First-principles data

CuSeO4 in Pnma, at 600 K; r2SCAN; frequency below which heat is carried (50%) 57 cm-1; frequency below which heat is carried (90%) 244 cm-1
monoclinic Sr3CaIr2O9 in P2_1/c, #14, for T = 300 K; r2SCAN; frequency below which heat is carried (50%) 47 cm-1; frequency below which heat is carried (90%) 87 cm-1
tetragonal BiAlSeCl4 in I-4, #82, for T = 300 K; r2SCAN+rVV10; frequency below which heat is carried (50%) 16 cm-1; frequency below which heat is carried (90%) 41 cm-1
Mg3NiO4 in Cmmm, at 600 K; r2SCAN+U; frequency below which heat is carried (50%) 106 cm-1; frequency below which heat is carried (90%) 366 cm-1
reidite-type hafnium orthosilicate, for T = 600 K; r2SCAN; frequency below which heat is carried (50%) 83 cm-1; frequency below which heat is carried (90%) 406 cm-1
Hg(NH2)Cl in Pmma, at 300 K; r2SCAN+rVV10; frequency below which heat is carried (90%) 126 cm-1
BaAg2ZrS4 in I222, at 300 K; r2SCAN+rVV10; frequency below which heat is carried (50%) 29 cm-1; frequency below which heat is carried (90%) 214 cm-1
Ra3TiS5 in I4/mcm, at 300 K; r2SCAN+rVV10; frequency below which heat is carried (50%) 30 cm-1; frequency below which heat is carried (90%) 138 cm-1
orthorhombic CaMnSnO4 in Imma, #74, for T = 600 K; r2SCAN+U; frequency below which heat is carried (50%) 62 cm-1; frequency below which heat is carried (90%) 219 cm-1
tetragonal CaHfV2O8 in I-4m2, #119, for T = 300 K; r2SCAN; frequency below which heat is carried (50%) 72 cm-1; frequency below which heat is carried (90%) 260 cm-1
triclinic MnGa2SeS3 in P1, #1, for T = 600 K; r2SCAN; frequency below which heat is carried (50%) 43 cm-1; frequency below which heat is carried (90%) 76 cm-1
half-Heusler titanium nickel stannide, for T = 600 K; r2SCAN; frequency below which heat is carried (50%) 77 cm-1; frequency below which heat is carried (90%) 129 cm-1
Li4Sr3Si2N6 in C2/m, at 600 K; r2SCAN; frequency below which heat is carried (50%) 86 cm-1; frequency below which heat is carried (90%) 539 cm-1
orthorhombic GdSI in Pmmn, #59, for T = 600 K; r2SCAN+rVV10; frequency below which heat is carried (50%) 59 cm-1; frequency below which heat is carried (90%) 259 cm-1
monoclinic Mn5CrO8 in C2/m, #12, for T = 600 K; r2SCAN+U; frequency below which heat is carried (50%) 76 cm-1; frequency below which heat is carried (90%) 228 cm-1
orthorhombic vanadium(IV) oxide in Pnma, #62, for T = 600 K; r2SCAN+U; frequency below which heat is carried (50%) 86 cm-1; frequency below which heat is carried (90%) 339 cm-1
alpha-lanthanum disulphide in P2_1/c, #14, for T = 300 K; r2SCAN; frequency below which heat is carried (50%) 55 cm-1; frequency below which heat is carried (90%) 134 cm-1
orthorhombic RbFe2S3 in Cmcm, #63, for T = 300 K; r2SCAN; frequency below which heat is carried (50%) 73 cm-1; frequency below which heat is carried (90%) 189 cm-1
trigonal ordered Ge0.5Si0.5 in P-3m1, #164, for T = 300 K; r2SCAN; frequency below which heat is carried (50%) 64 cm-1; frequency below which heat is carried (90%) 177 cm-1
spinel trizirconium tetranitride, for T = 600 K; r2SCAN; frequency below which heat is carried (50%) 57 cm-1; frequency below which heat is carried (90%) 223 cm-1
tetragonal CaVF4 in I4_1md, #109, for T = 300 K; r2SCAN+U; frequency below which heat is carried (50%) 74 cm-1; frequency below which heat is carried (90%) 209 cm-1
MoF3 in R-3c, at 300 K; r2SCAN+U; frequency below which heat is carried (50%) 65 cm-1; frequency below which heat is carried (90%) 179 cm-1
Sb2Te2S in R-3m, at 300 K; r2SCAN+rVV10; frequency below which heat is carried (50%) 34 cm-1; frequency below which heat is carried (90%) 118 cm-1
orthorhombic Cs3AuSi4 in Pmmn, #59, for T = 300 K; r2SCAN; frequency below which heat is carried (50%) 24 cm-1; frequency below which heat is carried (90%) 86 cm-1